Simulation summary

Calculations on YBiSe3 (space group R3m) with r2SCAN+rVV10 yield a volume of 28.6 Å³/atom.
Calculations on InP₂O₄Br (space group #123) with HSE06 hybrid DFT yield a volume of 12.8 Å³/atom.